Simulation summary

W2PtIr in Amm2 | PBEsol | lowest optical phonon at the zone centre (negative if imaginary) 82.38 cm⁻¹ | electron-phonon coupling constant λ 0.609 | electrons' mean free path at 300 K 3.030 nm
LaCo5P3 in Cmcm | r2SCAN | net magnetic moment 0.36 μB/atom